Computed values

Crystal  Space group  Functional  Result
Li2CdSnTeSe3  Cm  HISS  unit cell volume (16 atoms) 437.4 Å³
Co3NiPt4  Im-3m  EAM (force field)  cell volume 198.5 Å³; number of atoms in the cell 16
C17H12FNO  P-1  r2SCAN+rVV10  cell volume (64 atoms) 602.2 Å³
Ba2TaZrO6  P4/mmm  r2SCAN  volume of the unit cell (10 atoms) 143.1 Å³; volume per atom 14.31 Å³
Cr2FePt9  P4/mmm  r2SCAN  unit cell volume 177.2 Å³; number of atoms in the cell 12
CsMn2P2  I4/mmm  PET-OMat-S (machine-learned potential)  unit cell volume 217.0 Å³; number of formula units Z 2
Na2ZnSnSe4  I-42m  PBEsol  volume of the conventional unit cell 374.9 Å³; number of formula units Z 2; volume per atom 23.43 Å³
Cs2CaH2Cl2  I4/mmm  HSE06  unit cell volume 407.4 Å³; number of formula units Z 2
LuTaAs2  P6_3/mmc  r2SCAN  unit-cell volume 158.4 Å³; number of atoms in the cell 8; volume per atom 19.80 Å³
LiCo4O8  F-43m  r2SCAN  cell volume V 495.0 Å³; number of formula units Z 4; volume per atom 9.520 Å³
B2 TiCo  Pm-3m  PW91  unit cell volume (Z = 1) 26.48 Å³; volume per atom 13.24 Å³
Ni2PdS6  P2_1/c  r2SCAN+rVV10  unit cell volume 314.6 Å³; number of formula units Z 2